Computed values

formula, symmetry, functional, ΔE_hull [meV/atom], cohesive energy [eV/atom], DOS at the Fermi level [per eV per atom], bare Sommerfeld coefficient [mJ/(mol K²)], ρ [g cm⁻³]
CeCd2, P6/mmm, r2SCAN meta-GGA, 0.0, 2.39, 0.62, 4.41, 7.92